| Crystal | Space group | Theory | V/N [Å3/atom] |
|---|---|---|---|
| VMgO$_2$ | C2/m | MS-PBEl | 9.8 |